Calculations on monazite-type LaAsO4 [P21/c] with DFT-r2SCAN yield a crystallographic density D_x of 5.53 g/cm³, a signed distance to the hull of all other phases (positive above) of -186 meV per atom and a cohesive energy of the solid of 5.64 eV atom⁻¹.